Calculated properties

* Ni2B (nickel boride) [Pnma, #62]: PET-OMat-S (machine-learned potential) cell volume V (12 atoms) 106.3 Å³
* Cu3AsO3 [R3c]: r²SCAN+U unit cell volume (hexagonal axes) 2478 Å³, number of formula units Z 24
* CsCl-type ScAl: LAK unit cell volume 38.68 Å³, number of atoms in the cell 2
* LiMoO2 (lithium molybdenum oxide) [P-1, #2]: r²SCAN unit cell volume 146.9 Å³, number of atoms in the cell 16